compound & symmetry & theory & remark & result \\
\hline
orthorhombic radium yttrium molybdenum oxide Ra2YMoO6 & #71 & r²SCAN+U & - & mean spins with what they induce (Mo) 1 μB \\
Gd3CuSnS7 & P63 & r²SCAN & - & mean spins with what they induce (Gd) 7 μB \\
monoclinic lead iridium fluoride Pb2IrF8 & #12 & r²SCAN & - & mean spins with what they induce (Ir) 1 μB \\
monoclinic thallium gadolinium beryllium fluoride TlGdBeF6 & #11 & r²SCAN & - & mean spins with what they induce (Gd) 7 μB \\
rhombohedral cesium cobalt chromium fluoride Cs2Co3CrF12 & #166 & r²SCAN & - & mean spins with what they induce (Co) 3.31 μB; mean spins with what they induce (Cr) 2.95 μB \\
monoclinic KMnICl2 & #11 & r²SCAN+U+rVV10 & - & mean spins with what they induce (Mn) 5 μB \\
rhombohedral strontium cobalt rhenium oxide Sr4CoRe2O12 & #166 & r²SCAN+U & - & mean spins with what they induce (Co) 3 μB \\
trigonal yttrium chromium tantalum oxide YCrTaO6 & #163 & r²SCAN+U & - & mean spins with what they induce (Cr) 2 μB \\
1T-lithium titanium disulfide & - & r²SCAN & - & mean spins with what they induce (Ti) 0.88 μB \\
orthorhombic Rb2VO(P2O7) & #19 & r²SCAN+U & - & mean spins with what they induce (V) 1 μB \\
hexagonal calcium ruthenium nitride Ca3RuN3 & #176 & r²SCAN & With all its spins parallel, the crystal lies 17 meV per spin above this order in r2SCAN, which is far more than in the model. So its spins don't follow the model, and none of these values can be relied on & mean spins with what they induce (Ru) 1.49 μB \\
orthorhombic magnesium nickel chromium oxide Mg14NiCrO16 & #47 & r²SCAN & - & mean spins with what they induce (Ni) 1.74 μB; mean spins with what they induce (Cr) 3.76 μB \\
monoclinic Bi2NiMnO6 (bismuth nickel manganese oxide) & #15 & r²SCAN+U & - & mean spins with what they induce (Ni) 2 μB; mean spins with what they induce (Mn) 3 μB \\
orthorhombic IrF4 (iridium(IV) fluoride) & #43 & r²SCAN & - & mean spins with what they induce (Ir) 1 μB \\
dittmarite-type NH4NiPO4·H2O & - & r²SCAN+U+rVV10 & - & mean spins with what they induce (Ni) 2 μB \\
tetragonal Sc2ZnSn intermetallic & #123 & r²SCAN & - & mean spins with what they induce (Sc) 0.48 μB \\
orthorhombic ScTi intermetallic & #57 & r²SCAN & The state that began with all its spins parallel has lost its moments, and lies 20 meV per spin above this order in r2SCAN, which is far less than parallel spins do in the model. So its spins don't follow the model, and none of these values can be relied on & mean spins with what they induce (Ti) 0.49 μB \\
trigonal magnesium mercury nickel fluoride MgHgNiF6 & #163 & r²SCAN+U & - & mean spins with what they induce (Ni) 2 μB \\
triclinic rubidium platinum fluoride RbPtF6 & #2 & r²SCAN & - & mean spins with what they induce (Pt) 1 μB \\
monoclinic CuSeO4 (cupric selenate) & #11 & r²SCAN & - & mean spins with what they induce (Cu) 1 μB \\
BaCu(TeO3)2 & C2/c & r²SCAN+U & - & mean spins with what they induce (Cu) 1 μB \\